First-principles data

As₂Ge₃P₃SbZn₃ [No. 8] | hybrid DFT (HSE06) | alloy formation enthalpy from the R3m parent compounds ZnGePAs and ZnGePSb: 0.145 meV/atom